Crystal, Symmetry, Functional, Result
Co2 Mo1 W1, P4/mmm, SevenNet-l3i5 (machine-learned potential), unit cell volume (4 atoms) 52.30 Å³
Ga2 In1 N2 Sb1, P3m1, r2SCAN+rVV10, unit cell volume (Z = 1) 110.1 Å³